Simulation summary

With DFT-PBEsol, we obtain for CaP (P-62m) a conventional cell volume (Z = 6) of 280.3 Å³.
With DFT-PBEsol, we obtain for Sc2Zr3Ge4 (P21/c) a conventional cell volume of 344.9 Å³, a number of formula units Z of 2 and a volume per atom of 19.16 Å³.
With PET-MAD-S 1.6 (machine-learned potential), we obtain for CaLaInSn (Amm2) a conventional cell volume of 249.5 Å³ and a number of formula units Z of 2.
Calculations on orthorhombic PaMn$_2$P$_2$ (Pnma, orthorhombic) with DFT-r2SCAN yield a conventional cell volume (Z = 4) of 332.0 Å³.